compound, symmetry, system, functional, remark, formation energy from the elements [eV atom⁻¹]
La5MgIn6, "Immm, no. 71", -, DFT (r2SCAN), -, -0.6
ScTiCu4SiAl, P4/mmm, -, hybrid DFT (HSE06), doubtful: it includes the strain energy of another functional's geometry, -0.3
BaRh2B2, "I4/mmm, no. 139", -, DFT (r2SCAN), -, -0.6
Tl2GeClBr5, I4mm, -, SCAN, doubtful: it includes the strain energy of another functional's geometry, -0.9
Pd3Ga, P63/mmc, -, DFT (PBEsol), -, -0.5
Ba3SrTi4O12, "I4mm, no. 107", -, DFT (r2SCAN), -, -3.4
Ta2W2MoS10, "Cm, no. 8", "two-dimensional crystal, 1 monolayer", r2SCAN+D3(BJ), -, -1.0
RbIn2GaI8, "P-3, no. 147", -, r2SCAN+rVV10, -, -0.7
SrScAu2, "P4/mmm, no. 123", -, DFT (r2SCAN), -, -0.8
GaScAl2N4, "Cm, no. 8", -, DFT (PBEsol), -, -1.2
Tl2In2SnCl6, "C2/m, no. 12", -, r2SCAN+rVV10, -, -1.1
BeHg6Te7, "R3, no. 146", -, DFT (PBEsol), -, -0.2
TmH2Cl, "R-3m, no. 166", -, r2SCAN+rVV10, -, -1.5
CuHgSe2, "P2_1/c, no. 14", -, DFT (r2SCAN), -, -0.1
Y2Zr3Ir2, "C2/m, no. 12", -, DFT (r2SCAN), -, -0.6
CdTaN2, "I4_1/amd, no. 141", -, r2SCAN+SOC, doubtful: it includes the strain energy of another functional's geometry, -0.2